Computed values

r²SCAN+rVV10 predicts that Cs2KEuCl6 (space group Fm-3m) has a computed minimum direct energy gap of 0.65 eV.
r²SCAN+rVV10 predicts that H5 K3 Mn1 (space group I4/mcm) has a highest magnetic moment on any atom of 3.39 Bohr magnetons, a spontaneous magnetization of 0.00 T and an E(lowest non-FM order) − E(FM) of -25 meV per magnetic atom.
HSE06 hybrid DFT gives Cs1 O1 Rb1 (space group R3m) an enthalpy of formation of -0.87 eV/atom.
r2SCAN meta-GGA predicts that LiAu2Sn (space group Fm-3m) has an average volume per atom of 18.1 A^3/atom.
GGA-PBEsol gives C1 Ca1 S3 (space group R3̄c) an elastic stiffness coefficient c13 of 33.25 GPa, an elastic stiffness coefficient c33 of 36.03 GPa, an elastic stiffness coefficient c44 of 15.74 GPa, a polycrystalline Poisson's ratio ν (Hill average) of 0.362, an aggregate compressional wave velocity VP of 4.976 km/s and a shear sound speed (polycrystalline) of 2.315 km/s.
PBE+U gives K1 Ni1 O9 V3 (space group R3) a maximum site-projected spin moment of 1.790 Bohr magnetons.
r²SCAN, of the electrons alone, at long wavelengths gives Ba1 Co1 H6 Na1 (space group F4̄3m) a refractive index of 1.880 and a Δn of 0.000.
GGA-PBE gives Li1 Mo1 N1 O1 (space group P6₃mc) a density of 5.87 g cm⁻³, a decomposition energy (negative if stable) of -89 meV per atom and a cohesive energy per atom of 5.45 eV/atom.